First-principles data

Li$_5$GeN$_3$ (space group Imm2) was studied in r2SCAN+rVV10, where its density equals 3.09 g/cm³, its decomposition energy (negative if stable) equals 14 meV per atom and its energy of cohesion equals 3.59 eV per atom. In the lab, Li5GeN3 (cubic, Ia-3) shows a density of 2.98 g/cm³ (X-ray). Within PBE, EuCo$_2$P$_2$ (space group I4/mmm) is found to have a density of 7.13 g/cm³, a decomposition energy (negative if stable) of -87 meV per atom, an energy of cohesion of 4.72 eV per atom and a density of states at the Fermi energy of 0.91 per eV per atom. Ag$_2$InS$_2$I (space group I$\bar{4}$m2) was studied in r2SCAN+rVV10, where its density equals 5.33 g/cm³, its decomposition energy (negative if stable) equals 29 meV per atom and its energy of cohesion equals 3.20 eV per atom. TlOCN (space group Ima2) was studied in PBE, where its density equals 5.26 g/cm³, its decomposition energy (negative if stable) equals 97 meV per atom and its energy of cohesion equals 5.05 eV per atom. CaThF$_6$ (space group P$\bar{6}$m2) was studied in r²SCAN, where its density equals 6.20 g/cm³, its decomposition energy (negative if stable) equals 76 meV per atom and its energy of cohesion equals 5.95 eV per atom. Within r2SCAN+rVV10, rubidium hexachloroplumbate (Rb$_2$PbCl$_6$) (space group Fm$\bar{3}$m) is found to have a density of 3.77 g/cm³, a decomposition energy (negative if stable) of -46 meV per atom and an energy of cohesion of 3.04 eV per atom. Within r²SCAN, Li$_6$NiZn$_2$Si$_3$ (space group Cc) is found to have a density of 3.44 g/cm³, a decomposition energy (negative if stable) of 22 meV per atom, an energy of cohesion of 2.91 eV per atom and a density of states at the Fermi energy of 0.24 per eV per atom. Cs$_2$Co$_2$O$_5$ (space group C2/m) was studied in r2SCAN+U, where its density equals 3.66 g/cm³.